We ran r2SCAN+rVV10 on CsLiPt<sub>8</sub>Cd<sub>2</sub>In<sub>13</sub> (No. 129) and found that its unit cell volume is 1094 Å³, its number of atoms in the cell is 50 and its volume per atom is 21.89 Å³. When rock-salt GaN (No. 225) is calculated with MS2, the unit cell volume (Z = 4) is 76.15 Å³. We ran r2SCAN meta-GGA on scandium platinum silicide (ScPt<sub>2</sub>Si<sub>3</sub>) (No. 12) and found that its unit cell volume is 382.3 Å³ and its number of formula units Z is 4. We ran r2SCAN meta-GGA on the La-Y-Ru compound La<sub>2</sub>Y<sub>3</sub>Ru<sub>2</sub> (No. 12) and found that its unit cell volume is 393.0 Å³ and its number of formula units Z is 2. When the Ru-Ni-Ag-Al compound RuNi<sub>2</sub>AgAl<sub>4</sub> (No. 123) is calculated with DFT-LDA, the unit cell volume (8 atoms) is 102.3 Å³. When W3Co2Al3 (P-62m) is calculated with r2SCAN+SOC, the unit cell volume (Z = 1) is 114.0 Å³ and the volume per atom is 14.25 Å³. We ran rev-vdW-DF2 on CuNCO (No. 148) and found that its unit cell volume (hexagonal axes) is 923.5 Å³ and its number of formula units Z is 18. We ran rVV10 on InCl<sub>2</sub>Br (No. 8) and found that its unit cell volume is 459.4 Å³ and its number of atoms in the cell is 16. We ran DFT (PBE) on B2 NiAl and found that its unit cell volume is 24.19 Å³ and its number of atoms in the cell is 2. We ran r2SCAN+SOC on ZrTiCu2Si4 (P4mm) and found that its unit cell volume is 116.2 Å³ and its number of formula units Z is 1. We ran r2SCAN meta-GGA on rubidium mercury fluoride (Rb<sub>2</sub>HgF<sub>4</sub>) (No. 139) and found that its unit cell volume (Z = 2) is 288.7 Å³. We ran DFT (PBEsol) on Ni<sub>5</sub>SiAs (No. 123) and found that its unit cell volume (Z = 1) is 80.34 Å³ and its volume per atom is 11.48 Å³. When magnesium scandium selenide (MgSc<sub>2</sub>Se<sub>4</sub>) (No. 121) is calculated with MACE-MPA-0+D3(BJ) (machine-learned potential), the unit cell volume is 389.1 Å³, the number of formula units Z is 2 and the volume per atom is 27.79 Å³. When CdHg<sub>2</sub>ZnTe<sub>3</sub>S (No. 6) is calculated with MACE-MPA-0 (machine-learned potential), the unit cell volume is 259.7 Å³ and the number of atoms in the cell is 8. We ran PET-MAD-S 1.6 (machine-learned potential) on calcium hafnium antimonide (CaHfSb<sub>2</sub>) (No. 8) and found that its unit cell volume is 225.8 Å³ and its number of formula units Z is 2. When SiO<sub>2</sub> (No. 46) is calculated with PET-OMAD-S+D3(BJ) (machine-learned potential), the unit cell volume (Z = 8) is 422.2 Å³.